Crystal, Symmetry, Functional, Result
Mg₂ZnO₃, No. 71, DFT-HSE06, unit cell volume 113.4 Å³; number of atoms in the cell 12; volume per atom 9.453 Å³
FeAuNi₂, No. 51, revPBE, unit cell volume (8 atoms) 107.4 Å³
naquite (iron monosilicide), -, MACE-MPA-0 (machine-learned potential), unit cell volume (Z = 4) 85.97 Å³; volume per atom 10.75 Å³
C₂₀H₈S₂, No. 14, r2SCAN+rVV10, unit cell volume 625.2 Å³; number of atoms in the cell 60; volume per atom 10.42 Å³
Ba₂MoO₄, No. 139, DFT-HSE06, unit cell volume 217.8 Å³; number of atoms in the cell 14
chalcopyrite zinc tin antimonide, -, DFT (LDA), unit cell volume (Z = 4) 481.1 Å³; volume per atom 30.07 Å³
ZrOsGa, P-62m, DFT-PBEsol, unit cell volume 145.5 Å³; number of formula units Z 3; volume per atom 16.16 Å³
KIrGe₄, No. 140, DFT-r2SCAN, unit cell volume 563.0 Å³; number of formula units Z 4; volume per atom 23.46 Å³
Ti₂Au₄Ni₂B, No. 139, DFT-HSE06, unit cell volume (Z = 2) 268.7 Å³
AlVO4, F-43m, DFT-r2SCAN, unit cell volume 502.5 Å³; number of atoms in the cell 24
Sr2ZrTiO6, P4/mmm, MACE-MPA-0+D3(BJ) (machine-learned potential), unit cell volume (10 atoms) 132.5 Å³; volume per atom 13.25 Å³
ZrTaSi, No. 69, DFT-PBEsol, unit cell volume (Z = 8) 409.7 Å³
Ga₂AlNSb₂, No. 119, DFT-PBE, unit cell volume 275.2 Å³; number of formula units Z 2
Mo₃IrCuAl₃, No. 156, r2SCAN+rVV10, unit cell volume 124.1 Å³; number of formula units Z 1
HfSnPtS₆, No. 149, rVV10, unit cell volume 203.1 Å³; number of formula units Z 1
TiCuSb, No. 139, DFT-r2SCAN, unit cell volume (12 atoms) 206.9 Å³
HfAl₄GeSb, No. 38, DFT-r2SCAN, unit cell volume (Z = 4) 567.6 Å³
B2 ruthenium aluminide, -, MACE-MPA-0 (machine-learned potential), unit cell volume (2 atoms) 27.25 Å³
La₂Ti₂SiO₉, No. 12, DFT-r2SCAN, unit cell volume 698.9 Å³; number of atoms in the cell 56; volume per atom 12.48 Å³
ScAuSn, No. 62, DFT-PBEsol, unit cell volume (12 atoms) 244.9 Å³; volume per atom 20.41 Å³
HfGeSnSiO₈, No. 119, MACE-MPA-0+D3(BJ) (machine-learned potential), unit cell volume (Z = 2) 273.7 Å³
KAgAc₂Se₄, No. 166, DFT-r2SCAN, unit cell volume (hexagonal axes) 746.9 Å³; number of formula units Z 3
Bi2Sn2O7, P212121, r2SCANh, unit cell volume 614.2 Å³; number of formula units Z 4; volume per atom 13.96 Å³
Ga4Al4P5As3, Pmm2, DFT-PBEsol, unit cell volume 339.1 Å³; number of atoms in the cell 16; volume per atom 21.20 Å³